CaCrB3O7 in Cmme; r2SCAN+U; net magnetic moment μ 0.25 μ_B/atom
AgZn2AlTe4 in I-42m; r2SCAN+rVV10; net magnetic moment μ 0.00 μ_B/atom
MnZnAl2 in I4/mmm; r2SCAN; net magnetic moment μ 0.00 μ_B/atom
HfW2O6 in P42/mnm; r2SCAN; net magnetic moment μ 0.00 μ_B/atom
Cu2PtF6 in C2/c; r2SCAN+rVV10; net magnetic moment μ 0.00 μ_B/atom
Mn2FeNi in P4mm; r2SCAN; net magnetic moment μ 0.00 μ_B/atom
In5BiSe in P-1; r2SCAN+rVV10; net magnetic moment μ 0.00 μ_B/atom
Rb3FeH6 in Fm-3m; PBEsol; net magnetic moment μ 0.10 μ_B/atom
orthorhombic LiMnO2; HSE06; net magnetic moment μ 0.00 μ_B/atom
PbS2 in Fd-3m; r2SCAN; net magnetic moment μ 0.00 μ_B/atom
Co2NiPt9 in P4/mmm; r2SCAN; net magnetic moment μ 0.65 μ_B/atom
CeCo2Al8 in Pbam; r2SCAN; net magnetic moment μ 0.00 μ_B/atom
MnBO3 in R-3c; HSEsol; net magnetic moment μ 0.80 μ_B/atom
MoO2 in Pa-3; WC; net magnetic moment μ 0.62 μ_B/atom
CuCoZnGa in F-43m; PBEsol; net magnetic moment μ 0.09 μ_B/atom
In2NbO5 in P21/c; r2SCAN; net magnetic moment μ 0.00 μ_B/atom